DFT results

crystal & symmetry & system & functional & result \\
\hline
RbB4N4 & P-6m2 & - & r2SCAN+rVV10 & minimum plasma frequency over polarization directions 0.24 eV; E$_p$,mid/E$_p$,max of the three principal plasma energies 1; solar absorptance of a flat surface 56 %; visible light transmittance of a film 10 nm thick 97 %; plasmonic FOM (−Re ε/Im ε) at 1550 nm 0.00; reflectance R at λ = 1550 nm 79 % \\
K3BaSi8 & P6/mmm & - & r2SCAN & minimum plasma frequency over polarization directions 1.80 eV; E$_p$,mid/E$_p$,max of the three principal plasma energies 1; solar absorptance of a flat surface 52 %; visible light transmittance of a film 10 nm thick 80 %; plasmonic FOM (−Re ε/Im ε) at 633 nm 0.00; reflectance R at λ = 633 nm 28 % \\
Cu$_5$K$_3$Se$_5$ & Cmcm, No. 63 & - & r2SCAN+rVV10 & minimum plasma frequency over polarization directions 0.05 eV; E$_p$,mid/E$_p$,max of the three principal plasma energies 0.96; solar absorptance of a flat surface 62 %; visible light transmittance of a film 10 nm thick 96 %; plasmonic FOM (−Re ε/Im ε) at 633 nm 0.00; reflectance R at λ = 633 nm 11 % \\
Mg2Zr3N5 & C2/m & - & r2SCAN+rVV10 & minimum plasma frequency over polarization directions 2.72 eV; E$_p$,mid/E$_p$,max of the three principal plasma energies 0.72; solar absorptance of a flat surface 63 %; visible light transmittance of a film 10 nm thick 81 %; plasmonic FOM (−Re ε/Im ε) at 1064 nm 0.67; reflectance R at λ = 1064 nm 61 % \\
Ti$_7$N$_8$ & Fm$\bar{3}$m, No. 225 & - & r2SCAN & minimum plasma frequency over polarization directions 5.36 eV; E$_p$,mid/E$_p$,max of the three principal plasma energies 1; solar absorptance of a flat surface 47 %; visible light transmittance of a film 200 nm thick 0.00 %; plasmonic FOM (−Re ε/Im ε) at 555 nm 0.00; reflectance R at λ = 555 nm 30 % \\
YSiS & P3m1 & wavelength: 633, thickness: 10 & r2SCAN & minimum plasma frequency over polarization directions 0.31 eV; E$_p$,mid/E$_p$,max of the three principal plasma energies 1; photon-energy span of the optically clear window above the lowest-lying plasmon mode 0.00 eV; reflectance R at λ = 633 nm 27 %; plasmonic FOM (−Re ε/Im ε) at 633 nm 0.28; color coordinate L* 43 \\
Cu3AlS4 & I-42m & - & r2SCAN & minimum plasma frequency over polarization directions 3.20 eV; E$_p$,mid/E$_p$,max of the three principal plasma energies 1; solar absorptance of a flat surface 52 %; visible light transmittance of a film 200 nm thick 17 %; plasmonic FOM (−Re ε/Im ε) at 555 nm 0.00; reflectance R at λ = 555 nm 5 % \\